Simulation summary

crystal & space group & method & result \\
\hline
orthorhombic Mg$_{2}$SbAs$_{3}$ & #36 & PET-OMat-S+D3(BJ) (machine-learned potential) & volume of the conventional unit cell 653.7 Å³; number of formula units Z 4; volume per atom 27.24 Å³ \\
tetragonal Hg$_{2}$GeTe$_{4}$ & #82 & DFT-r2SCAN & conventional cell volume (14 atoms) 470.3 Å³ \\
tetragonal SrAu$_{2}$Si$_{2}$ & #129 & DFT-r2SCAN & conventional cell volume (10 atoms) 199.4 Å³; volume per atom 19.94 Å³ \\
Ni2In3Bi & Fmm2 & DFT-r2SCAN & unit cell volume 461.8 Å³; number of formula units Z 4 \\
cubic titania & #225 & DFT-PBE & cell volume V 113.0 Å³; number of formula units Z 4 \\
monoclinic Ni$_{6}$Ag$_{2}$Co$_{3}$CuSn$_{4}$ & #8 & DFT-PBEsol & cell volume V 428.5 Å³; number of atoms in the cell 32 \\
tetragonal LaScP$_{2}$ & #123 & DFT-r2SCAN & conventional cell volume 95.25 Å³; number of formula units Z 1 \\
tetragonal Ba$_{2}$SnTaO$_{6}$ & #123 & MACE-MPA-0 (machine-learned potential) & cell volume V 150.4 Å³; number of formula units Z 1; volume per atom 15.04 Å³ \\